DFT results

We ran r2SCAN+rVV10 on Ag(111) on ZrO2(101) (tetragonal zirconia structure) (remark: this method failed a lab check: a work of adhesion's change between two substrates) and found that its work of separation is 0.670 J/m², its adhesion work (no more than twice the surface energy of the metal) is 0.667 J/m² and its contact angle θ is 117 deg. In experiments on Ag on ZrO2, the work of adhesion is 0.43 J/m² (liquid metal). When the titanium dioxide (112) (I4₁/amd)/Cs₂HgO₂(110) interface is calculated with r2SCAN+rVV10, the work of separation is 0.27 J/m², the shortest interatomic distance across the interface is 3.15 Å and the potential step due to the interface dipole is 1.31 eV. We ran r2SCAN+rVV10 on the gadolinium oxide (110)/copper niobium selenide (110) interface and found that its work of separation is 1.01 J/m², its shortest interatomic distance across the interface is 1.85 Å and its potential step due to the interface dipole is -1.06 eV. We ran r2SCAN+rVV10 on the molybdenum disilicide (001)/osmium monosilicide (100) interface (remark: this method failed a lab check: work of separation) and found that its work of separation is 4.24 J/m².